When Ag4PtSe3 (space group P-3) is calculated with PET-MAD, harmonic, at constant volume, on a structure that the potential relaxed and DFT didn't, the harmonic heat capacity at 298 K by a learned potential is 192.8 J/(mol K).
When SrIr5Ge3 (space group P63/m) is calculated with PET-MAD, harmonic, at constant volume, on a structure that the potential relaxed and DFT didn't, the harmonic heat capacity at 298 K by a learned potential is 213.3 J/(mol K).
We ran PET-MAD, harmonic, at constant volume, on a structure that the potential relaxed and DFT didn't on Ba3Sn3Bi4 (space group P21/m) and found that its harmonic heat capacity at 298 K by a learned potential is 246 J/(mol K).
We ran PET-MAD, harmonic, at constant volume, on a structure that the potential relaxed and DFT didn't on Cd2Zn3O5 (space group Cmc21) and found that its harmonic heat capacity at 298 K by a learned potential is 208 J/(mol K).
We ran a learned potential, harmonic, at constant volume, without any electrons' part, on a structure that the potential relaxed and DFT didn't on Cu2Zn3S4 (space group Cm) and found that its harmonic heat capacity at 298 K by a learned potential is 203.4 J/(mol K).
When Ba4SI3 (space group R-3m) is calculated with a learned potential, harmonic, at constant volume, without any electrons' part, on a structure that the potential relaxed and DFT didn't, the harmonic heat capacity at 298 K by a learned potential is 195.2 J/(mol K).
Experiment gives SiO2 (amorphous) a heat capacity of 45 J/(mol K) (300 K). When silica (SiO2) (space group I-43m) is calculated with a learned potential, harmonic, at constant volume, without any electrons' part, on a structure that the potential relaxed and DFT didn't, the harmonic heat capacity at 298 K by a learned potential is 43.8 J/(mol K).
When YAl3S6 (space group C2/c) is calculated with PET-MAD, harmonic, at constant volume, on a structure that the potential relaxed and DFT didn't, the harmonic heat capacity at 298 K by a learned potential is 215 J/(mol K).
We ran a learned potential, harmonic, at constant volume, without any electrons' part, on a structure that the potential relaxed and DFT didn't on Na4Cu2TiSnO8 (space group P-1) and found that its harmonic heat capacity at 298 K by a learned potential is 320 J/(mol K).
When Co3O2(TeO3) (space group P-1) is calculated with PET-OMat, harmonic, at constant volume, on a structure that the potential relaxed and DFT didn't, the harmonic heat capacity at 298 K by a learned potential is 186.3 J/(mol K).
When Y2NiBi4 (space group P-4m2) is calculated with PET-MAD, harmonic, at constant volume, on a structure that the potential relaxed and DFT didn't, the harmonic heat capacity at 298 K by a learned potential is 170.8 J/(mol K).
We ran PET-OMat, harmonic, at constant volume, on a structure that the potential relaxed and DFT didn't on Cr2IrSe5 (space group P21/m) and found that its harmonic heat capacity at 298 K by a learned potential is 188.0 J/(mol K).